compound	symmetry	theory	result
PtHg2	P4/mmm	r2SCANh	volume of the conventional unit cell 66.42 Å³; number of formula units Z 1; volume per atom 22.14 Å³
Na2UPuBr8	P2/m	r2SCAN+U	volume of the conventional unit cell (Z = 1) 416.0 Å³
Ti2CSb	P63/mmc	r²SCAN	volume of the conventional unit cell (Z = 2) 119.4 Å³; volume per atom 14.92 Å³
MnPt12Al3	P4/mmm	r²SCAN	volume of the conventional unit cell 236.5 Å³; number of formula units Z 1; volume per atom 14.78 Å³
SrCa2Cu	P4mm	r²SCAN	volume of the conventional unit cell (Z = 1) 137.5 Å³
CaCl2-type CaBr2	-	PBE+D3(BJ)	volume of the conventional unit cell 192.1 Å³; number of formula units Z 2; volume per atom 32.02 Å³
Pd9In2Sn	P-3m1	PET-OMat-S (machine-learned potential)	volume of the conventional unit cell (Z = 1) 197.5 Å³
Co4CuSe8	F-43m	r²SCAN	volume of the conventional unit cell 964.1 Å³; number of atoms in the cell 52
TiRh2In	Fm-3m	PBEsol+D3(BJ)-ATM	volume of the conventional unit cell (16 atoms) 238.6 Å³
zinc-blende GaN	F-43m	MS2	volume of the conventional unit cell 91.68 Å³; number of atoms in the cell 8; volume per atom 11.46 Å³
CsIrTe2	P63/mmc	optB88-vdW	volume of the conventional unit cell 254.9 Å³; number of formula units Z 2
NbSi	Cmcm	r²SCAN	volume of the conventional unit cell (8 atoms) 122.7 Å³
La5Si2O12	C2/m	r2SCAN+rVV10	volume of the conventional unit cell (38 atoms) 540.5 Å³
ZrTaPd6	P63/mmc	r²SCAN	volume of the conventional unit cell (16 atoms) 249.4 Å³
LuSc2Hf6	C2/m	r²SCAN	volume of the conventional unit cell (Z = 4) 836.6 Å³
Tl5BiO4	P2/m	optB86b-vdW	volume of the conventional unit cell 210.2 Å³; number of formula units Z 1
rock-salt NaH	-	PET-OMAD-S (machine-learned potential)	volume of the conventional unit cell (Z = 4) 110.3 Å³
Pd8SnGe	C2/m	MACE-MPA-0 (machine-learned potential)	volume of the conventional unit cell 342.8 Å³; number of atoms in the cell 20; volume per atom 17.14 Å³
Ba2RhIr3	Pmna	r²SCAN	volume of the conventional unit cell (12 atoms) 244.3 Å³; volume per atom 20.36 Å³
GdPdBi	F-43m	vdW-DF-cx	volume of the conventional unit cell (Z = 4) 298.1 Å³; volume per atom 24.84 Å³
K3Cu3As2	R-3m	HSE06	volume of the conventional unit cell (hexagonal axes, Z = 3) 607.9 Å³
Sr2PtGa3	Pmm2	r²SCAN	volume of the conventional unit cell (Z = 1) 149.3 Å³; volume per atom 24.88 Å³
MnGe	P213	PET-OMat-S (machine-learned potential)	volume of the conventional unit cell (8 atoms) 109.2 Å³
LaVO3	Pnma	r2SCAN+U	volume of the conventional unit cell (20 atoms) 243.2 Å³; volume per atom 12.16 Å³